Simulation summary

| formula | symmetry | functional | volume of the conventional unit cell [Å³] | number of formula units Z | volume per atom [Å³] |
|---|---|---|---|---|---|
| Al2PAs | P-4m2 | DFT-PBE | 88.84 | 1 | 22.21 |